We ran DFT (PBE) on CdZn$_{3}$STe$_{3}$ [Pm] and found that its cell volume (16 atoms) is 456.6 Å³.
When BaSrCrWO6 [F-43m] is calculated with DFT (r2SCAN), the unit cell volume (40 atoms) is 496.4 Å³ and the volume per atom is 12.41 Å³.
When Cs$_{2}$NaNbOF$_{5}$ [I4mm] is calculated with DFT (PBEsol), the unit cell volume is 337.6 Å³, the number of formula units Z is 2 and the volume per atom is 16.88 Å³.
When Ag$_{2}$RaSnS$_{4}$ [I$\bar{4}$2m] is calculated with DFT (r2SCAN), the unit cell volume (16 atoms) is 415.0 Å³ and the volume per atom is 25.94 Å³.
We ran r2SCAN+U on V$_{7}$O$_{12}$ [R3c] and found that its unit-cell volume (hexagonal axes) is 1196 Å³ and its number of formula units Z is 6.
We ran DFT (r2SCAN) on CdHgTe$_{2}$ [R3m] and found that its unit-cell volume (hexagonal axes) is 425.4 Å³, its number of atoms in the cell is 12 and its volume per atom is 35.45 Å³.
We ran PET-MAD-S 1.6 (machine-learned potential) on GaAlP2 [P3m1] and found that its unit cell volume is 81.72 Å³ and its number of atoms in the cell is 4.
We ran r2SCAN+rVV10 on Tl$_{2}$LaPmS$_{4}$ [P2/m] and found that its volume of the conventional unit cell (8 atoms) is 224.2 Å³.
When Ni$_{4}$ZnGaN$_{2}$ [P$\bar{6}$m2] is calculated with PET-OMat-S (machine-learned potential), the unit cell volume (Z = 1) is 85.93 Å³.
We ran DFT (PBEsol) on Sr$_{2}$TiMnO$_{6}$ [P4/mmm] (remark: not the ground state) and found that its cell volume (10 atoms) is 112.9 Å³ and its volume per atom is 11.29 Å³.
When LaLu$_{3}$Pa$_{4}$O$_{16}$ [P$\bar{4}$m2] is calculated with hybrid DFT (HSE06), the cell volume (Z = 1) is 307.4 Å³.
When MoBrF$_{2}$ [I4$_{1}$/amd] is calculated with r2SCAN+U, the volume of the conventional unit cell (32 atoms) is 775.0 Å³ and the volume per atom is 24.22 Å³.
We ran PBE+D3(BJ) on trigonal tellurium [P3$_{1}$21] and found that its unit-cell volume (3 atoms) is 95.30 Å³.
We ran DFT (r2SCAN) on NaUVO$_{6}$ [P2$_{1}$/c] and found that its unit cell volume is 519.8 Å³ and its number of atoms in the cell is 36.
When Sc$_{2}$Pt$_{2}$Se$_{7}$ [Fd$\bar{3}$m] is calculated with PET-OMat-S (machine-learned potential), the unit cell volume is 1993 Å³ and the number of formula units Z is 8.
When AlIn$_{3}$As$_{4}$ [P$\bar{4}$3m] is calculated with MACE-MPA-0 (machine-learned potential), the volume of the conventional unit cell (8 atoms) is 223.8 Å³ and the volume per atom is 27.97 Å³.